DFT results

formula & space group & functional & phonon-limited in-plane resistivity ρab at 300 K [micro-ohm cm] & e-ph resistivity at 300 K (I ∥ c) [micro-ohm cm] & electron-phonon coupling constant λ & electronic mean free path ℓ at 300 K [nm] \\
\hline
tetragonal BaPdRhGe2 & I-4m2 & r²SCAN & 40.39 & 94.14 & 0.535 & 3.825 \\